* Ca2YBiO6 [R-3, no. 148]: r2SCAN shifted to the HSE06 gap optical absorption edge at 1 μm⁻¹ (direct transitions only) 4.21 eV, calculated onset–gap separation (E_onset − E_gap) 0.25 eV, optical absorption edge at 10 μm⁻¹ (direct transitions only) 4.37 eV, α at 589 nm (direct transitions only) 0.00 per μm, ideal solar cell efficiency η (thickness L = 0.5 μm, direct absorption) 0.0 %
* Sc4Mn3Al16 [P4/mmm]: r2SCAN meta-GGA C11 148 GPa, C12 54.5 GPa, C13 59.5 GPa, C33 158 GPa, C44 51.1 GPa, C66 78.1 GPa